SrIn₂AsP in P2₁/m, No. 11 by G₀W₀@r2SCAN -> G0W0 Fermi surface complexity factor for holes 1.5, minimum directional hole effective mass (G₀W₀) 0.41 m_e, hole mass m_h at the G_0W_0 level (max. over directions) 1.04 m_e, assured p-type complexity factor calculated with G0W0 1.5, assured valence-band density of states effective mass in the G0W0 approximation 0.86 m_e